First-principles data

C49 HfSi2, single phosphorus impurity atom by r²SCAN (remark: it replaces Si) → heat of solution at saturation 1.18 eV, change of volume -1.3 Å³ per solute atom
RbGaCl4 [Pnma] by r2SCAN+rVV10 → electron effective mass 0.60 m_e
Sc4PdZn2In [R-3m] by r²SCAN (remark: metallic, and in good metals electrons carry most of the heat) → bulk over shear modulus 2.10, longitudinal sound speed 5.00 km/s, transverse sound speed 2.70 km/s, mean sound speed 3.01 km/s, Debye temperature 334 K, minimum lattice thermal conductivity 0.80 W/(m K)
Na3CuSe2 [R-3c] by r2SCAN+rVV10 → energy above hull 42 meV/atom, cohesive energy 3.11 eV/atom, density 3.29 g/cm³
TaFeGa5 [P4/mmm], -1.5% biaxial strain in the (001) plane by PET-OMat-S (machine-learned potential) → volume 15.5 Å³/atom
HgMg4S2Se3 [#160], under +1.2% shear between [11-20] and [0001] by BEEF-vdW → theoretical band gap 0.85 eV
Ge0.111Sn0.889 [#227], random solid solution by HSE06 → theoretical band gap with spin-orbit coupling 0.00 eV, theoretical gap bowing 1.73 eV
BaCuTaS4 [P21/m] by r2SCAN+rVV10 → volume 24.4 Å³/atom
TbMo6Se8 [R-3] by r²SCAN → resistivity times mean free path along worst axis 104 ×10⁻¹⁶ Ω m²
Ru3MgY4 [#123] by r²SCAN → shear modulus 41.9 GPa, Young's modulus 109 GPa, Poisson ratio 0.30, density 6.75 g/cm³, hydrostatic bulk modulus 93.0 GPa, universal anisotropy index 0.16
Mn2VO5 [C2/c] by r2SCAN+U → elastic constant (C46) -5.9 GPa
AlTa3 [#63] by r²SCAN → colour CIELAB (L*) 79, colour CIELAB (a*) -1, colour CIELAB (b*) 4, colour CIELAB (C*) 4
BaPdWO6 [P312] by HSE06 → theoretical band gap 3.07 eV
Ga4Pb3BaO10 [#1] by r²SCAN → electron effective mass 0.88 m_e
ZnRh2LaSi [#129] by r²SCAN → resistivity times mean free path along worst axis 21.1 ×10⁻¹⁶ Ω m²
Al3YO6 [#15] by TM → theoretical band gap 4.56 eV